Formula; Space group; Theory; Calculated energy band gap [eV]
InP₃Si; Pnma, orthorhombic; HSE; 0.50